{"compound": "non-crystalline Sn0.3333O0.6667", "method": "r2SCAN+rVV10", "remark": "a learned potential made the glass", "vibrational entropy at 300 K [k_B per atom]": 2.36, "zero-point energy [meV/atom]": 69.0}